Simulation summary

## Ag3Cu3SnSb (space group Pmm2)
DFT (PBEsol) results
unit cell volume: 131.1 Å³
number of atoms in the cell: 8
volume per atom: 16.39 Å³

## Hg4STe3 (space group P-4m2)
Stillinger-Weber (force field) results
unit cell volume: 250.7 Å³
number of atoms in the cell: 8